Computed values

At the r²SCAN+rVV10 shifted to the HSE06 gap level, C32H32N6O2 (P-1, #2) shows a refractive index (589 nm, 36° from c) of 1.70, a n (λ = 589 nm, E at 37° to a) of 1.80 and an index of refraction at 52° to the b-axis for a wavelength of 589 nm of 1.88.
At the r²SCAN+rVV10 shifted to the HSE06 gap level, C14N4Cl4F6 (P-1) shows a n (λ = 589 nm, E at 48° to a) of 1.53, a n (λ = 589 nm, E at 42° to a) of 2.17 and a refractive index (589 nm, 35° from c) of 2.43.
According to r²SCAN+U shifted to the HSE06 gap, MgZnMn2O6 (R3, #146) has a refractive index for 589 nm light polarised normal to the c axis of 2.48 and a refractive index for 589 nm light polarised parallel to the c-axis of 2.37.
According to r²SCAN+rVV10 shifted to the HSE06 gap, BaCaMgAs2 (Cmc21, #36) has a refractive index na at 589 nm of 3.40, a real part of the refractive index for E ∥ b at 589 nm of 3.49 and a refractive index for 589 nm light polarised parallel to the c-axis of 3.31.
At the r²SCAN+rVV10 shifted to the HSE06 gap level, C18H10F6 (P-1, #2) shows an index of refraction at 22° to the b-axis for a wavelength of 589 nm of 1.60, a n (λ = 589 nm, E at 35° to a) of 1.88 and a refractive index (589 nm, 51° from c) of 4.83.
At the r²SCAN+rVV10 shifted to the HSE06 gap level, Rb2SrCeBr8 (P2/m, #10) shows a refractive index for 589 nm light polarised parallel to the c-axis of 1.94, a refractive index na at 589 nm of 2.00 and a real part of the refractive index for E ∥ b at 589 nm of 2.13.
According to r²SCAN+rVV10 shifted to the HSE06 gap, K3TlIn2Br6 (C2/m) has a real part of the refractive index for E ∥ b at 589 nm of 2.00, a n (λ = 589 nm, E at 49° to a) of 2.00 and a refractive index (589 nm, 35° from c) of 2.01.
At the r²SCAN shifted to the HSE06 gap level, HfZrRh2Sb2 (R3m, #160) shows a refractive index for 589 nm light polarised normal to the c axis of 4.46 and a refractive index for 589 nm light polarised parallel to the c-axis of 4.47.
At the r²SCAN shifted to the HSE06 gap level, Ba2BiCmO6 (P21/c, #14) shows a refractive index (589 nm, nearly ⊥ ab plane) of 2.36, an index of refraction at 19° to the b-axis for a wavelength of 589 nm of 2.38 and a n (λ = 589 nm, E at 19° to a) of 2.40.
At the r²SCAN+rVV10 shifted to the HSE06 gap level, CsSbP2S7 (C2) shows a refractive index n for 589 nm light polarised normal to (001) of 2.46, a real part of the refractive index for E ∥ b at 589 nm of 2.74 and a refractive index na at 589 nm of 2.81.
According to r²SCAN shifted to the HSE06 gap, MnGa2Se2S2 (C2, #5) has a refractive index at 589 nm nearly normal to the ac plane of 2.52, a n (λ = 589 nm, E at 12° to a) of 2.55 and a refractive index (589 nm, 56° from c) of 2.55.
At the r²SCAN+U shifted to the HSE06 gap level, Mn2(CO3)3 (P-1) shows a refractive index (589 nm, 28° from c) of 1.73, a refractive index at 589 nm nearly normal to the ac plane of 1.82 and a n (λ = 589 nm, E at 32° to a) of 2.22.
According to r²SCAN+rVV10 shifted to the HSE06 gap, C12H16O2 (P21/c) has a real part of the refractive index for E ∥ b at 589 nm of 1.62, a n (λ = 589 nm, E at 53° to a) of 1.66 and a refractive index (589 nm, 27° from c) of 1.72.
At the r²SCAN shifted to the HSE06 gap level, K2HfCl2F4 (C2/m, #12) shows a refractive index (589 nm, 25° from c) of 1.53, a real part of the refractive index for E ∥ b at 589 nm of 1.55 and a n (λ = 589 nm, E at 21° to a) of 1.62.
According to r²SCAN+rVV10 shifted to the HSE06 gap, CaBi2Se4 (Cmcm, #63) has a refractive index na at 589 nm of 5.61, a real part of the refractive index for E ∥ b at 589 nm of 4.83 and a refractive index for 589 nm light polarised parallel to the c-axis of 4.50.
According to r²SCAN+rVV10 shifted to the HSE06 gap, Cs5TcO4Cl2 (Amm2) has a refractive index na at 589 nm of 1.78, a real part of the refractive index for E ∥ b at 589 nm of 1.76 and a refractive index for 589 nm light polarised parallel to the c-axis of 1.80.
At the r²SCAN+U shifted to the HSE06 gap level, Co2Mn3O8 (Pmn21) shows a refractive index na at 589 nm of 2.82, a real part of the refractive index for E ∥ b at 589 nm of 2.89 and a refractive index for 589 nm light polarised parallel to the c-axis of 2.63.
At the r²SCAN+rVV10 shifted to the HSE06 gap level, Cs2N2Br (C2/m, #12) shows a n (λ = 589 nm, E at 11° to a) of 0.20, an index of refraction at 11° to the b-axis for a wavelength of 589 nm of 0.11 and a refractive index n for 589 nm light polarised normal to (001) of 1.64.
At the r²SCAN+U shifted to the HSE06 gap level, Mg2CrTaO6 (P21/m, #11) shows a real part of the refractive index for E ∥ b at 589 nm of 2.08, a n (λ = 589 nm, E at 33° to a) of 2.10 and a refractive index (589 nm, 32° from c) of 2.12.
According to r²SCAN+rVV10 shifted to the HSE06 gap, germanium diphosphide (Pbam, #55) has a refractive index na at 589 nm of 3.62, a real part of the refractive index for E ∥ b at 589 nm of 3.67 and a refractive index for 589 nm light polarised parallel to the c-axis of 3.69.
According to r²SCAN shifted to the HSE06 gap, SrGeO3 (P21/c) has a real part of the refractive index for E ∥ b at 589 nm of 1.74, a n (λ = 589 nm, E at 17° to a) of 1.77 and a refractive index (589 nm, 15° from c) of 1.79.
At the r²SCAN shifted to the HSE06 gap level, Ag2SeO4 (I-42m) shows a refractive index for 589 nm light polarised normal to the c axis of 1.93 and a refractive index for 589 nm light polarised parallel to the c-axis of 1.90.
According to r²SCAN+rVV10 shifted to the HSE06 gap, CsScS2 (R-3m, #166) has a refractive index for 589 nm light polarised normal to the c axis of 2.47 and a refractive index for 589 nm light polarised parallel to the c-axis of 2.35.
According to r²SCAN+rVV10 shifted to the HSE06 gap, C16H8F6O6S2 (P-1, #2) has an index of refraction at 49° to the b-axis for a wavelength of 589 nm of 1.54, a refractive index (589 nm, nearly ⊥ ab plane) of 1.99 and a n (λ = 589 nm, E at 35° to a) of 2.20.
According to r²SCAN+U shifted to the HSE06 gap, Sr2CrO3Cl (P4/nmm) has a refractive index for 589 nm light polarised normal to the c axis of 1.95 and a refractive index for 589 nm light polarised parallel to the c-axis of 1.96.
According to r²SCAN shifted to the HSE06 gap, Na6InF12 (R-3, #148) has a refractive index for 589 nm light polarised normal to the c axis of 1.48 and a refractive index for 589 nm light polarised parallel to the c-axis of 1.45.
According to r²SCAN shifted to the HSE06 gap, K2UMoO6(IO3)2 (P21/c, #14) has a n (λ = 589 nm, E at 17° to a) of 1.88, a real part of the refractive index for E ∥ b at 589 nm of 1.90 and a refractive index (589 nm, 35° from c) of 1.91.
According to r²SCAN+rVV10 shifted to the HSE06 gap, Cs3Er2YS6 (C2/m, #12) has a refractive index n for 589 nm light polarised normal to (001) of 2.23, a real part of the refractive index for E ∥ b at 589 nm of 2.29 and a refractive index na at 589 nm of 2.29.
At the r²SCAN+U shifted to the HSE06 gap level, Rb2NiOsO6 (P-3m1, #164) shows a refractive index for 589 nm light polarised normal to the c axis of 2.43 and a refractive index for 589 nm light polarised parallel to the c-axis of 3.57.
At the r²SCAN+U shifted to the HSE06 gap level, V3P6O20 (C2221, #20) shows a refractive index na at 589 nm of 3.10, a real part of the refractive index for E ∥ b at 589 nm of 1.76 and a refractive index for 589 nm light polarised parallel to the c-axis of 1.81.
At the r²SCAN shifted to the HSE06 gap level, Na2LuWO4(PO4) (Ibca, #73) shows a refractive index na at 589 nm of 1.72, a real part of the refractive index for E ∥ b at 589 nm of 1.76 and a refractive index for 589 nm light polarised parallel to the c-axis of 1.73.
According to r²SCAN shifted to the HSE06 gap, Na2SnGe2O6(OH)2 (P-1, #2) has a n (λ = 589 nm, E at 31° to a) of 1.67, a refractive index (589 nm, 51° from c) of 1.69 and an index of refraction at 34° to the b-axis for a wavelength of 589 nm of 1.70.